Calculated properties

Al2Ga2Ge4TeSe3 (R3m)
functional: hybrid DFT (HSE06)
theoretical direct gap Eg^dir: 0.91 eV
theoretical band gap with SOC: 0.81 eV

Sr4P2IBr (R-3m)
functional: hybrid DFT (HSE06)
theoretical direct gap Eg^dir: 2.37 eV
theoretical band gap with SOC: 2.21 eV
theoretical Eg^dir (with SOC): 2.37 eV

SnRb4GeSe6 (P1)
functional: hybrid DFT (HSE06)
theoretical direct gap Eg^dir: 2.80 eV
theoretical band gap with SOC: 2.70 eV
theoretical Eg^dir (with SOC): 2.77 eV

C21H16O2S (P1)
functional: hybrid DFT (HSE06)
theoretical direct gap Eg^dir: 4.01 eV
theoretical band gap with SOC: 4.01 eV

As2Te3 (I213)
functional: hybrid DFT (HSE06)
theoretical direct gap Eg^dir: 2.12 eV
experimental value: As2Te3 (C2/m): band gap 1.0 eV (298 K)

cubic perovskite CsCaCl3 (Pm-3m)
functional: BLYP
theoretical direct gap Eg^dir: 5.41 eV

Lu2O3 (lutetium oxide) (C2/m)
functional: r2SCAN0
theoretical direct gap Eg^dir: 6.63 eV
ρ: 10.27 g cm⁻³
experimental value: Lu2O3 (cubic, Ia-3): band gap 5.8 eV, density 9.41 g/cm³ (298 K)

Fr2Rb2CdSb2 (R-3m)
functional: hybrid DFT (HSE06)
theoretical direct gap Eg^dir: 1.22 eV
theoretical band gap with SOC: 1.00 eV
theoretical Eg^dir (with SOC): 1.00 eV

C12H10BrCuN6 (P-1)
functional: r2SCAN+rVV10
theoretical direct gap Eg^dir: 1.31 eV

Y3Sc2Al3O12 (Ia-3d), on the r2SCAN structure
functional: PBE0
theoretical direct gap Eg^dir: 6.86 eV
experimental value: band gap 6.0 eV (garnet, 298 K)

TcSrF6 (R-3m)
functional: hybrid DFT (HSE06)
theoretical direct gap Eg^dir: 5.76 eV

CuMgScS3 (P21/m)
functional: hybrid DFT (HSE06)
theoretical direct gap Eg^dir: 1.49 eV
theoretical band gap with SOC: 1.47 eV